DFT results

- NiNb2O6 in #2: DFT-HSE06 calculated band gap 4.1 eV; vs measured: NiNb2O6 (columbite-type orthorhombic, Pbcn): band gap = 2.2 eV
- stannite Cu2ZnSiTe4, antisite Zn on the Cu sublattice (ZnCu), in the growth that favours it most: r2SCAN+rVV10 with HSE06 band edges (remark: further charges may be stable) formation energy E_f of the defect with charge +1 for a Fermi level at the top of the valence band 0.13 eV, formation energy E_f of the defect with charge 0 for a Fermi level at the top of the valence band 1.15 eV
- Ca3BiP in Pnma: r2SCAN shifted to the HSE06 gap + spin-orbit coupling calculated energy difference ΔE (absorption onset minus band gap) 0.13 eV, direct optical absorption onset E_onset at 10 μm⁻¹ 1.91 eV, α_dir(589 nm) 22 per μm, ideal solar conversion efficiency of a 0.5 micron thick PV cell without phonon-assisted absorption 29.7 %
- YCu3Rh4O12 in #204: r2SCAN+U plasma frequency 1.49 eV, rms Fermi velocity ⟨v_F²⟩^(1/2) 2.47 ×10⁵ m/s, resistivity–mean free path product (ρλ) 57.5 ×10⁻¹⁶ Ω m², current spin polarisation P -100 %
- ZnGa2TeS3 in #1: DFT-r2SCAN occupation n_3d per Zn atom 10, occupied Zn 3d band center relative to the valence band maximum -6.57 eV, occupation n_4s per Ga atom 1.0, occupied Ga 4s band center relative to the valence band maximum -7.53 eV, occupation n_4p per Ga atom 1.7, occupation n_5s per Te atom 1.7
- LaSe2 in #14, I atom occupying a Se lattice site (ISe), site 4e at 0.5 0.68 0.38: r2SCAN+rVV10 with HSE06 band edges (remark: further charges may be stable) ε(+/0) − Ev 0.67 eV, Ec − ε(+/0) 0.01 eV
- CuInSi2P4 in #121: HSE06+D3 V/N 19 Å³/atom
- GeB4O7 in #31, valence-band holes: HSE06 + spin-orbit coupling Seebeck coefficient at room temperature and a carrier concentration of 1e+18 cm⁻³ 582 μV K⁻¹, Seebeck coefficient at room temperature and a carrier concentration of 1e+19 cm⁻³ 385 μV K⁻¹, Seebeck coefficient at room temperature and a carrier concentration of 1e+20 cm⁻³ 201 μV K⁻¹, Seebeck coefficient at room temperature and a carrier concentration of 1e+21 cm⁻³ 85 μV K⁻¹
- Ba2TmNbO6 in #225, self-localized electron: DFT-r2SCAN trapping energy 0.18 eV, energy level below the conduction band minimum 0.97 eV, structural distortion energy ΔE_dist 0.79 eV
- SbRh3 in #221, +1.2% biaxial strain in the (001) plane: DFT-HSE06 lowest zone-center optical phonon frequency (negative if imaginary) 114.9 cm-1
- SrSbAs in #8: r2SCAN+rVV10 maximum ρλ over the transport axes 175 ×10⁻¹⁶ Ω m²
- MgTe in #225: a fit to the RPA's screening (on r2SCAN's bands) screening parameter 1.17 Å⁻¹